When Fddd Sc2Se3(001) on F-43m GaAs(110) is calculated with r²SCAN+rVV10, the W_sep is 1.03 J/m^2, the shortest nearest-neighbor distance across the interface is 2.50 angstrom and the potential step due to the interface dipole is -0.323 eV.

We ran r2SCAN on CaNaAt3 in #194 (remark: without LO-TO splitting) and found that its highest phonon wavenumber at q = 0 (without LO–TO splitting) is 228 cm⁻¹.